DFT results

| Compound | Space group | System | Functional | Remark | Result |
|---|---|---|---|---|---|
| Cu2Ga2W3MoO16 | P1 | - | HSEsol | - | calculated least direct gap 1.82 eV; calculated band gap with spin-orbit coupling 1.73 eV; density 7.65 g/cm³; energy above competing phases 32 meV/atom |
| monolayer SnSe2 on HfN(100) | - | - | r2SCAN+rVV10 | the sheet didn't stay whole | unrelaxed work of separation 2.94 J/m²; spacing 2.57 Å; work function of the contact 2.28 eV; change of vacuum level on adding the sheet 2.77 eV |
| platinum ditelluride (PtTe2) | P63mc, No. 186 | - | hybrid DFT (HSE06) | - | calculated layer band gap 1.05 eV |
| MgHfNb2N4 | P2/m, No. 10 | - | DFT (r2SCAN) | - | elastic constant (C46) 56.7 GPa |
| SnPb5Se6 | P-31m | - | DFT (LDA) | - | lowest optical phonon at the zone centre (negative if imaginary) 19.34 cm⁻¹ |
| B3 aluminium antimonide | - | Al_Sb defect | hybrid DFT (HSE06) | further charges may be stable | zero phonon line (hole capture at charge -2) 0.99 eV; relaxation energy (hole capture at charge -2) 0.21 eV; mean phonon energy (hole capture at charge -2) 35 meV; lower bound on the Huang Rhys factor (hole capture at charge -2) 6.2; classical barrier to nonradiative capture (hole capture at charge -2) 0.71 eV; emission peak if radiative (hole capture at charge -2) 0.78 eV |
| GaPSe4 | C2/c, No. 15 | - | r2SCAN+rVV10 | - | elastic constant (C11) 24.1 GPa; elastic constant (C12) 4.9 GPa; elastic constant (C13) 4.7 GPa; elastic constant (C22) 93.4 GPa; elastic constant (C23) 2.4 GPa; elastic constant (C33) 20.5 GPa |
| K2Sc2SnS6 | C2/m, No. 12 | T = 300 K | r2SCAN+rVV10 | - | median speed (heat carriers along the best direction) 2.3 km/s; median lifetime (heat carriers along the best direction) 7.3 ps |
| BaCoO2 | P3121 | at 300 K | r2SCAN+U | - | median free path (heat carriers) 39 nm; median speed (heat carriers) 2.2 km/s; median lifetime (heat carriers) 17 ps |
| TlRbSe | F-43m | - | SevenNet-0 (machine-learned potential) | - | lowest optical phonon at the zone centre (negative if imaginary) 55.55 cm⁻¹ |
| FeSO4 | Pnma | (100) surface, ending in half a plane of Fe over 3 O, from the bulk band edges | r2SCAN+U | - | surface ionization energy 6.1 eV |
| Mg2PtNpO8 | Cmmm, No. 65 | 237Np Mössbauer spectrum | DFT (r2SCAN) | - | isomer shift against NpAl2 (Np) -62 mm/s |
| Cs3MnF7 | P4/mbm, No. 127 | wavelength: 193 | HSE06 with independent particles, at long wavelengths | - | long-wave refractive index by independent particles on HSE06's bands 1.57; long-wave birefringence by independent particles on HSE06's bands 0.005 |
| Hf2CoNi9 | P4/mmm | - | DFT (r2SCAN) | - | log moment slope with log volume 0.61; hydrostatic bulk modulus 201 GPa |
| holmium orthotantalate (HoTaO4) | C2/c, No. 15 | Ho_i defect, growth conditions most conducive to defect formation | r2SCAN with HSE06 band edges | - | formation energy with Fermi level in mid gap 2.58 eV |
| Al3PBi2 | P3m1 | - | DFT (r2SCAN) | - | lowest optical phonon at the zone centre (negative if imaginary) 25.91 cm⁻¹ |
| Na4LiCoF8 | Cmmm, No. 65 | - | r2SCAN+U | - | energy above hull 36 meV/atom; density 2.77 g/cm³ |
| Ca3SbAs | Pmmn, No. 59 | holes | HSE06+SOC | - | Seebeck coefficient at 300 K (doping 1e+18 per cm³) 437 μV/K; Seebeck coefficient at 300 K (doping 1e+19 per cm³) 246 μV/K; Seebeck coefficient at 300 K (doping 1e+20 per cm³) 94 μV/K |
| Pb(OH)Cl | C2/m | H vacancy | r2SCAN+rVV10 with HSE06 band edges | further charges may be stable | zero phonon line (electron capture at charge 0) 2.90 eV; relaxation energy (electron capture at charge 0) 1.04 eV; mean phonon energy (electron capture at charge 0) 27 meV; lower bound on the Huang Rhys factor (electron capture at charge 0) 38.2; classical barrier to nonradiative capture (electron capture at charge 0) 0.82 eV; emission peak if radiative (electron capture at charge 0) 1.85 eV |
| Cs4La3YO8 | R-3m, No. 166 | - | DFT (r2SCAN) | - | formation energy -2.8 eV/atom |
| CsNbS2 | P-6m2, No. 187 | - | WC | - | volume 22 Å³/atom |
| CrB2O6 | I-42m, No. 121 | - | r2SCAN+rVV10 | - | magnetic moment 0.0 μB/atom |
| ScTiV2O6 | R3 | - | r2SCAN+U | - | energy above hull 31 meV/atom; density 4.52 g/cm³ |
| RbRhF4 | C2/c, No. 15 | - | DFT (r2SCAN) | - | energy above hull 1 meV/atom; cohesive energy 3.89 eV/atom; density 4.87 g/cm³ |